ZrFeP in No. 189 was studied in DFT (r2SCAN), where its distance to the convex hull equals 22 meV per atom, its cohesive energy (E_coh) equals 5.60 eV/atom, its electronic DOS g(E_F) equals 0.33 per eV per atom, its band-structure Sommerfeld coefficient γ_band equals 2.37 mJ/(mol K²) and its crystallographic density D_x equals 6.80 g/cm^3.
Within DFT (r2SCAN), SrAg₂ZnIn in No. 44 is found to have a distance to the convex hull of 50 meV per atom, a cohesive energy (E_coh) of 2.55 eV/atom, an electronic DOS g(E_F) of 0.40 per eV per atom, a band-structure Sommerfeld coefficient γ_band of 4.75 mJ/(mol K²) and a crystallographic density D_x of 6.86 g/cm^3.
Within DFT (r2SCAN), La2Rh2Zn in C2/c is found to have a distance to the convex hull of 22 meV per atom, a cohesive energy (E_coh) of 4.77 eV/atom, an electronic DOS g(E_F) of 0.51 per eV per atom, a band-structure Sommerfeld coefficient γ_band of 6.05 mJ/(mol K²) and a crystallographic density D_x of 8.29 g/cm^3.
Within DFT (r2SCAN), NbV₂B in No. 63 is found to have a distance to the convex hull of 63 meV per atom, a cohesive energy (E_coh) of 5.94 eV/atom, an electronic DOS g(E_F) of 0.68 per eV per atom, a band-structure Sommerfeld coefficient γ_band of 6.36 mJ/(mol K²) and a crystallographic density D_x of 6.82 g/cm^3.
RuSn in Pm-3m was studied in DFT (r2SCAN), where its distance to the convex hull equals 63 meV per atom, its cohesive energy (E_coh) equals 4.84 eV/atom, its electronic DOS g(E_F) equals 0.17 per eV per atom, its band-structure Sommerfeld coefficient γ_band equals 0.78 mJ/(mol K²), its crystallographic density D_x equals 11.05 g/cm^3 and its E_form (SOC) equals -0.058 eV/atom.
La2Pt6AlGe in C2/m was studied in DFT (r2SCAN), where its distance to the convex hull equals 93 meV per atom, its cohesive energy (E_coh) equals 5.95 eV/atom, its electronic DOS g(E_F) equals 0.32 per eV per atom, its band-structure Sommerfeld coefficient γ_band equals 7.4 mJ/(mol K²), its crystallographic density D_x equals 12.57 g/cm^3 and its E_form (SOC) equals -0.965 eV/atom.
TmPtGe₂ in No. 71 was studied in DFT (r2SCAN) (remark: 4f levels left out), where its distance to the convex hull equals 38 meV per atom, its electronic DOS g(E_F) equals 0.26 per eV per atom, its band-structure Sommerfeld coefficient γ_band equals 2.48 mJ/(mol K²), its crystallographic density D_x equals 11.2 g/cm^3 and its E_form (SOC) equals -0.879 eV/atom.
Within DFT (r2SCAN), Ge₃Se₂S in No. 12 is found to have a distance to the convex hull of 128 meV per atom, a cohesive energy (E_coh) of 3.41 eV/atom, an electronic DOS g(E_F) of 0.002 per eV per atom, a band-structure Sommerfeld coefficient γ_band of 0.030 mJ/(mol K²) and a crystallographic density D_x of 5.28 g/cm^3.
Within DFT (r2SCAN), Sc₃Ni₈Cu in No. 160 is found to have a distance to the convex hull of 0.0 meV per atom, a cohesive energy (E_coh) of 4.83 eV/atom, an electronic DOS g(E_F) of 0.72 per eV per atom, a band-structure Sommerfeld coefficient γ_band of 20.4 mJ/(mol K²) and a crystallographic density D_x of 7.20 g/cm^3.
Li₄Ag₄Al in No. 139 was studied in DFT (r2SCAN), where its distance to the convex hull equals 28 meV per atom, its cohesive energy (E_coh) equals 2.54 eV/atom, its electronic DOS g(E_F) equals 0.32 per eV per atom, its band-structure Sommerfeld coefficient γ_band equals 6.66 mJ/(mol K²) and its crystallographic density D_x equals 5.65 g/cm^3.
Within DFT (r2SCAN), Ni₂CoTe₂ in No. 72 is found to have a distance to the convex hull of 145 meV per atom, a cohesive energy (E_coh) of 3.73 eV/atom, an electronic DOS g(E_F) of 0.45 per eV per atom, a band-structure Sommerfeld coefficient γ_band of 5.30 mJ/(mol K²), a crystallographic density D_x of 8.85 g/cm^3 and an E_form (SOC) of -0.006 eV/atom.
Cr₃Pd₁₃ in No. 38 was studied in DFT (r2SCAN), where its distance to the convex hull equals 11 meV per atom, its cohesive energy (E_coh) equals 4.10 eV/atom, its electronic DOS g(E_F) equals 1.27 per eV per atom, its band-structure Sommerfeld coefficient γ_band equals 47.8 mJ/(mol K²) and its crystallographic density D_x equals 10.82 g/cm^3.
Within DFT (r2SCAN), Ni₂RhBi₄ in No. 12 is found to have a distance to the convex hull of 41 meV per atom, a cohesive energy (E_coh) of 3.47 eV/atom, an electronic DOS g(E_F) of 0.50 per eV per atom, a band-structure Sommerfeld coefficient γ_band of 8.19 mJ/(mol K²), a crystallographic density D_x of 11.29 g/cm^3 and an E_form (SOC) of 0.001 eV/atom.
Within DFT (r2SCAN), Cr₄ZnC₂P in No. 187 is found to have a distance to the convex hull of 93 meV per atom, a cohesive energy (E_coh) of 4.34 eV/atom, an electronic DOS g(E_F) of 0.61 per eV per atom, a band-structure Sommerfeld coefficient γ_band of 11.44 mJ/(mol K²) and a crystallographic density D_x of 5.91 g/cm^3.
Within DFT (r2SCAN), Ba₂Pd₁₂P₇ in No. 147 is found to have a distance to the convex hull of 64 meV per atom, a cohesive energy (E_coh) of 4.31 eV/atom, an electronic DOS g(E_F) of 0.59 per eV per atom, a band-structure Sommerfeld coefficient γ_band of 29.0 mJ/(mol K²) and a crystallographic density D_x of 8.39 g/cm^3.
Nb₃NiAl₂N in No. 227 was studied in DFT (r2SCAN), where its distance to the convex hull equals 0.0 meV per atom, its cohesive energy (E_coh) equals 5.96 eV/atom, its electronic DOS g(E_F) equals 0.48 per eV per atom, its band-structure Sommerfeld coefficient γ_band equals 7.98 mJ/(mol K²) and its crystallographic density D_x equals 6.99 g/cm^3.
YPtIn6 in P4/mmm was studied in DFT (r2SCAN), where its distance to the convex hull equals 148 meV per atom, its cohesive energy (E_coh) equals 3.37 eV/atom, its electronic DOS g(E_F) equals 0.22 per eV per atom, its band-structure Sommerfeld coefficient γ_band equals 4.08 mJ/(mol K²), its crystallographic density D_x equals 8.21 g/cm^3 and its E_form (SOC) equals -0.349 eV/atom.
Within DFT (r2SCAN), LaNi₂SnP in No. 129 is found to have a distance to the convex hull of 83 meV per atom, a cohesive energy (E_coh) of 4.75 eV/atom, an electronic DOS g(E_F) of 0.58 per eV per atom, a band-structure Sommerfeld coefficient γ_band of 6.85 mJ/(mol K²), a crystallographic density D_x of 7.45 g/cm^3 and an E_form (SOC) of -0.777 eV/atom.
Within DFT (r2SCAN), CaScAs in No. 129 is found to have a distance to the convex hull of 58 meV per atom, a cohesive energy (E_coh) of 4.08 eV/atom, an electronic DOS g(E_F) of 0.31 per eV per atom, a band-structure Sommerfeld coefficient γ_band of 2.19 mJ/(mol K²) and a crystallographic density D_x of 3.77 g/cm^3.
Ba₂PtGe₃ in No. 69 was studied in DFT (r2SCAN), where its distance to the convex hull equals 21 meV per atom, its cohesive energy (E_coh) equals 4.37 eV/atom, its electronic DOS g(E_F) equals 0.49 per eV per atom, its band-structure Sommerfeld coefficient γ_band equals 6.90 mJ/(mol K²), its crystallographic density D_x equals 7.00 g/cm^3 and its E_form (SOC) equals -0.795 eV/atom.
BaPd₄Bi₂ in No. 140 was studied in DFT (r2SCAN), where its distance to the convex hull equals 13 meV per atom, its cohesive energy (E_coh) equals 3.80 eV/atom, its electronic DOS g(E_F) equals 0.56 per eV per atom, its band-structure Sommerfeld coefficient γ_band equals 9.24 mJ/(mol K²), its crystallographic density D_x equals 10.38 g/cm^3 and its E_form (SOC) equals -0.468 eV/atom.
Within DFT (r2SCAN), HfV4B2 in Cmmm is found to have a distance to the convex hull of 81 meV per atom, a cohesive energy (E_coh) of 5.84 eV/atom, an electronic DOS g(E_F) of 0.50 per eV per atom, a band-structure Sommerfeld coefficient γ_band of 8.26 mJ/(mol K²), a crystallographic density D_x of 8.00 g/cm^3 and an E_form (SOC) of -0.488 eV/atom.
CrTi₃Te₈ in No. 166 was studied in r²SCAN+rVV10, where its distance to the convex hull equals 13 meV per atom, its cohesive energy (E_coh) equals 3.92 eV/atom, its electronic DOS g(E_F) equals 0.29 per eV per atom, its band-structure Sommerfeld coefficient γ_band equals 8.2 mJ/(mol K²), its crystallographic density D_x equals 6.03 g/cm^3 and its E_form (SOC) equals -0.704 eV/atom.
Within DFT (r2SCAN), V₅NiPt₄ in No. 123 is found to have a distance to the convex hull of 66 meV per atom, a cohesive energy (E_coh) of 5.60 eV/atom, an electronic DOS g(E_F) of 0.69 per eV per atom, a band-structure Sommerfeld coefficient γ_band of 16.4 mJ/(mol K²), a crystallographic density D_x of 13.18 g/cm^3 and an E_form (SOC) of -0.524 eV/atom.